Computed values

r2SCAN+rVV10 with HSE06 band edges predicts that Fm-3m LiF(100) on I4/mcm KN3(001), fit 2 has a valence-band offset (film minus the substrate) of -2.28 eV and a conduction-band offset (film minus the substrate) of 4.05 eV.
DFT (r2SCAN) predicts that TlAgV2O6 [C2/c] has a stiffness coefficient c11 of 59.2 GPa, a stiffness coefficient c12 of 37.9 GPa, a stiffness coefficient c13 of 37.0 GPa, a stiffness coefficient c22 of 51.2 GPa, a stiffness coefficient c23 of 30.2 GPa and a stiffness coefficient c33 of 100 GPa.
hybrid DFT (HSE06) gives Ca2Pb [Pnma] (remark: doubtful: it includes the strain energy of another functional's geometry) a formation energy per atom of -0.63 eV/atom. In experiments on Ca2Pb (Pnma), the formation enthalpy is -215.6 kJ/mol.
DFT (r2SCAN) gives SmZnPO [R-3m] a stiffness coefficient c11 of 201 GPa, a stiffness coefficient c12 of 76.4 GPa, a stiffness coefficient c13 of 56.3 GPa, a stiffness coefficient c33 of 188 GPa, a stiffness coefficient c44 of 52.5 GPa and a stiffness coefficient c14 of -1.9 GPa.
r2SCAN+rVV10 predicts that Ba3Sn2Bi2 [C2/m] has a real relative permittivity (n² − k²) at 633 nm of 4.9 and a dielectric loss factor ε″ at 633 nm wavelength of 12.
optB86b-vdW gives K2Si4O9 [P63/m] a formation energy per atom of -2.77 eV/atom. When K2Si4O9 (triclinic, P-1) is measured, the formation enthalpy is -4315.8 kJ/mol (298 K).
DFT (r2SCAN) gives the (001) face of Nb7B4C4 [Immm] (NbC termination above NbC and Nb) a mean tensile surface stress (τ11 + τ22)/2 of 2.8 N/m.
DFT (r2SCAN) gives MgMn3Fe3P4 [P-6m2] a stiffness coefficient c11 of 315 GPa, a stiffness coefficient c12 of 124 GPa, a stiffness coefficient c13 of 113 GPa, a stiffness coefficient c33 of 244 GPa and a stiffness coefficient c44 of 99.1 GPa.
r2SCAN+SOC predicts that CaAgTeBr [R-3m] has a r2SCAN gap with SOC of 2.04 eV.
DFT (r2SCAN) gives Sc3Al2Ge4 [C2/m] a Sc 3d PDOS per atom integrated over occupied states of 1.9, an occupied Sc 3d band center relative to the Fermi level of -2.28 eV, an Al 3p PDOS per atom integrated over occupied states of 2.1, an occupied Al 3p band center relative to the Fermi level of -5.00 eV, a Ge 4s PDOS per atom integrated over occupied states of 1.4 and an occupied Ge 4s band center relative to the Fermi level of -8.83 eV.
r2SCAN+rVV10 gives Mg2Si [Fm-3m] an E_coh of 3.02 eV/atom.
r2SCAN+U gives NaSnMoF6 [P-31c] an electron band mass of 0.93 m_e.
DFT (r2SCAN) predicts that Hf2Rh2Au [P4/mbm] has an unscreened intraband plasma energy of 3.51 eV, a smallest principal Drude plasma energy ħω_p of 2.84 eV, an energy of the lowest-lying plasmon of 12.29 eV, a solar absorptance αs (opaque) of 44 %, a luminous transmittance of a 10 nm thick film of 27 % and a hyperbolic spectral bandwidth Δ(ħω) of 0.00 eV.
DFT (r2SCAN) gives BiAlO3 [P4mm] a computed VBM–CBM gap of 2.35 eV.
hybrid DFT (HSE06) predicts that GdYIr3Ga [R3m] (at 8 GPa) has a mean atomic volume of 17.1 A^3/atom.
DFT (r2SCAN) gives Ca4CuAuN2 [Amm2] a real relative permittivity (n² − k²) at 633 nm of 0.67 and a dielectric loss factor ε″ at 633 nm wavelength of 13.
r2SCAN+rVV10 predicts that the (001) surface of PdS2O7 [I4/m] has a γ_surf of 0.42 J m-2.
DFT (r2SCAN) predicts that Lu5YO9 [P3m1] has an electron band mass of 0.45 m_e.
r2SCAN+SOC predicts that Hf2Co2Zn3 [C2/m] has a μ_orb of Co (spins ∥ b) of 0.052 μB.
DFT (r2SCAN) predicts that MgO has an rms atomic displacement of magnesium per Cartesian direction at 0 K of 0.047 Å and an rms atomic displacement of oxygen per Cartesian direction at 0 K of 0.050 Å.
DFT (r2SCAN) predicts that Sr2LaGeN [Pnma] has a density of 5.06 g cm⁻³, a formation energy with respect to competing phases of 62 meV/atom and an E_coh per atom of 4.18 eV/atom.
r2SCAN+U+rVV10 shifted to the HSE06 gap predicts that CuFeCl5 [P-1] has a computed absorption edge offset above Eg of 0.05 eV, a direct absorption onset at α = 10 μm⁻¹ of 2.73 eV, an optical absorption coefficient for vertical transitions at a wavelength of 589 nm of 0.00 per μm and an ideal solar cell efficiency η (thickness L = 0.5 μm, direct absorption) of 11.1 %.
r2SCAN with HSE06 band edges gives the rubidium vacancy in RbGaCr2O8 [C2/m] a zero-phonon transition energy for electron capture by the q = 0 defect of 2.67 eV, a relaxation energy for electron capture in charge state 0 of 0.89 eV, an average phonon energy for electron capture in charge state 0 of 67 meV, a lower limit of the Huang-Rhys parameter for electron capture at q = 0 of 13.4, a classical electron capture barrier for charge state 0 of 0.88 eV and a luminescence peak if a centre of charge 0 captures an electron radiatively of 1.78 eV.
HSE12 gives corundum-type V2O3 [R-3c] a magnetic moment per atom of 0.80 μB/atom.